DFT results

At the r²SCAN+U level, orthorhombic BaCo(SeO3)2 in No. 62 shows an elastic constant (C44) of 26.7 GPa, an elastic constant (C55) of 30.8 GPa and an elastic constant (C66) of 32.9 GPa.

According to r2SCAN, cubic RuPdCuGe in No. 216 has a unscreened plasma energy of free electrons of 5.04 eV, a lowest plasmon of 19.15 eV, a plasmonic quality −ε1/ε2 at 633 nm of 0.02, a sunlight absorbed by an opaque piece of 44 %, a daylight through a 10 nm film of 29 % and a mean interband ε2 from 800 to 2500 nm of 28.

At the r²SCAN+rVV10 level, triclinic Cu4(SO4)Te in No. 2 (remark: the magnetic order is undecided) shows a net moment of 0.05 μB/atom.

According to r2SCAN, orthorhombic Cu2Au8Ge in No. 71 has a field gradient Vzz (Cu) of 0.27 ×10²¹ V/m², a field gradient's asymmetry (Cu) of 0.68, a quadrupole coupling size (Cu) of 1.41 MHz, a highest NQR line (Cu) of 0.759 MHz and a field gradient Vzz (Ge) of 3.34 ×10²¹ V/m².

At the BEEF-vdW level, tetragonal CaNi2Sb2 in No. 139 (lattice fixed to that of SrNi2Sb2) shows a density of states within about 0.2 eV of the Fermi level of 0.523 states/eV per atom.

According to r2SCAN, L12 NbZn3 in No. 221 (remark: without LO-TO splitting) has a top optical phonon of 249 cm-1.

At the r²SCAN+rVV10 level, monoclinic Rb2U2ZrSe6 in No. 12 shows a states at the Fermi level of 0.097 per eV per atom.

According to GAM, InGaBP3 in P63mc has an energy of formation of 0.15 eV/atom.

At the r2SCAN level, the (012) surface of Nb5GaC2 in Immm shows a surface energy of 2.43 J/m2.

At the PET-OMAD-S (machine-learned potential) level, hexagonal ordered Rb0.5Cs0.5YS2 in No. 187 shows a lowest optical phonon at the zone centre (negative if imaginary) of 48.78 cm⁻¹.

According to LDA, tetragonal Pt5CuP in No. 123 (uniaxial [100] strain of +2.4%) has a density of states within about 0.2 eV of the Fermi level of 0.774 states/eV per atom, an energy relative to the unstrained cell of 4.034 meV/atom and a uniaxial stress, positive in tension of 3.925 GPa.

At the r²SCAN+rVV10 level, monoclinic Sr2CaYTe4 in No. 10 shows a nearest neighbours (Y–Te) of 3.12 Å, a nearest neighbours (Ca–Te) of 3.16 Å and a nearest neighbours (Sr–Te) of 3.27 Å.

At the vdW-DF-cx level, trigonal Ni2MoS2Se4 in No. 156 shows a density of states within about 0.2 eV of the Fermi level of 0.458 states/eV per atom.

According to r2SCAN, a (11-1) slab of monoclinic CuSn2Sb3 in No. 9 (remark: on the Sb side of (11−1), next to Sb and Sn) has a barrier to splitting gaseous H2 in r2SCAN of 0.64 eV, an energy of H2's fragments side by side in r2SCAN of -0.08 eV and a transition-state energy for splitting H2 in r2SCAN of 0.64 eV.

At the r²SCAN+rVV10 level, tetragonal CaAl2Cl8 in No. 142 shows a distance to the next valence band of 0.00 eV.

According to r2SCAN, the (11-2) surface of Ni3Pd7 in C2/m (ending in Ni3Pd7 over Ni3Pd7) has a surface energy of 1.51 J/m2.

According to r²SCAN+rVV10, monoclinic KGeH in No. 11 (calculated at 300 K) has a lattice thermal conductivity (a) of 2.3 W/(m K), a lattice thermal conductivity (b) of 4.4 W/(m K) and a lattice thermal conductivity (c) of 2.1 W/(m K).

According to r2SCAN, orthorhombic ruthenium diboride (calculated at 300 K) has a median free path (heat carriers) of 76 nm, a median speed (heat carriers) of 3.8 km/s and a median lifetime (heat carriers) of 20 ps.

According to r²SCAN+rVV10, monoclinic PbH3SBr3 in No. 8 has a mean Bader charge (Pb) of 1.21 e, a mean Bader charge (H) of 0.15 e, a mean Bader charge (S) of 0.20 e and a mean Bader charge (Br) of -0.62 e.

At the r2SCAN level, monoclinic Y4Fe3C5 in No. 12 shows a mean Bader basin volume (Y) of 15.4 Å³, a mean Bader basin volume (Fe) of 17.4 Å³ and a mean Bader basin volume (C) of 13.6 Å³.

According to r2SCAN, rhombohedral Mg2PtCu3 in No. 166 has a states at the Fermi level per eV per atom of its element (Pt 5d) of 0.11 and a states at the Fermi level per eV per atom of its element (Cu 3d) of 0.079.

According to r2SCAN, orthorhombic CsPO3 (cesium metaphosphate) in No. 71 has a volume of 21.9 Å³/atom.

At the r2SCAN level, rhombohedral lead metaniobate in No. 160 shows an electron mass (in the ab plane) of 5.6 m_e.

At the r2SCAN level, tetragonal KSr2Ta3O10 in No. 123 shows a field gradient Vzz (K) of 0.95 ×10²¹ V/m², a field gradient's asymmetry (K) of 0.00, a quadrupole coupling size (K) of 1.38 MHz, a highest NQR line (K) of 0.690 MHz, a field gradient Vzz (Sr) of 2.05 ×10²¹ V/m² and a field gradient's asymmetry (Sr) of 0.00.

According to r2SCAN, tetragonal Zr3Pd4Sb4 in No. 121 has a largest shear thickness coupling k2 of 0.1 %, a largest clamped film e31f of 0.09 C/m² and a largest harvesting figure of 0.04 GPa.

At the r2SCAN level, Engel's salt (KMgH9C2O10) shows a field gradient Vzz (K) of 1.83 ×10²¹ V/m², a field gradient's asymmetry (K) of 0.68, a quadrupole coupling size (K) of 2.67 MHz, a highest NQR line (K) of 1.43 MHz, a field gradient Vzz (Mg) of 0.33 ×10²¹ V/m² and a field gradient's asymmetry (Mg) of 0.29.

According to r2SCAN, tetragonal Ni3Rh in No. 139 has a net moment of 0.83 μB/atom.

At the r2SCAN level, LaCoGe in P4/nmm (remark: doubtful: it relaxed to a cell whose proportions differ from the given one's by over 8%) shows a density of states within about 0.2 eV of the Fermi level of 0.612 states/eV per atom, a spin polarisation near the Fermi level of -27.33 %, a largest spin moment on one atom of 1.465 μB and an orbital moment of the most magnetic element of 0.065 μB.

According to PBEsol + spin-orbit coupling, tetragonal CaIrGe3 in No. 107 has a superconducting gap of 0.10 meV, a London penetration depth of 60 nm, a coherence length of 830 nm, a Sommerfeld coefficient with phonon enhancement of 5.8 mJ/(K² mol of formula units), a states of both spins at Fermi level of 0.33 per eV per atom and a plasma energy of 4.0 eV.

According to r2SCAN, SrBiCuOSe2 in P21/m has an elastic constant (C11) of 96.5 GPa, an elastic constant (C12) of 36.3 GPa, an elastic constant (C13) of 33.5 GPa, an elastic constant (C22) of 105 GPa, an elastic constant (C23) of 32.1 GPa and an elastic constant (C33) of 68.2 GPa.

At the r2SCAN level, monoclinic Ag3PtF7 in No. 8 (remark: signs depend on the cell's orientation) shows a Pockels coefficient (r42) of 0.81 pm/V, a Pockels coefficient (r21) of 0.78 pm/V, a Pockels coefficient (r11) of 0.66 pm/V and a Pockels coefficient (r23) of -0.35 pm/V.

At the r2SCAN level, Ba5O(PO4)3 in P63/m shows a mean phonon frequency (Ba) of 101 cm-1, a mean phonon frequency (P) of 628 cm-1 and a mean phonon frequency (O) of 443 cm-1.